Simulation summary

## ReCl6 (space group R-3, No. 148)
r²SCAN+rVV10 results
interband ε2 at 3 eV: 3.3
interband ε2 at 5 eV: 1.2

## Cu3Sn4 (space group R-3m)
r2SCAN meta-GGA results
average Bader charge of Cu: -0.27 e
average Bader charge of Sn: 0.21 e

## MoInO4F (space group C2/m, No. 12)
r²SCAN shifted to the HSE06 gap results
long-wavelength index of refraction: 1.79
ε_inf: 3.21
index of refraction n for 589 nm light: 1.83
long-wavelength birefringence: 0.035
Δn(589 nm): 0.038
Abbe no.: 31

## PbCd2S2Se (space group P1, No. 1)
r2SCAN meta-GGA results
electron band mass: 0.24 m_e